Calculated properties

beryllium oxide (No. 194) was studied in r²SCAN+rVV10, where its magnetic moment per formula unit equals 0.00 μB.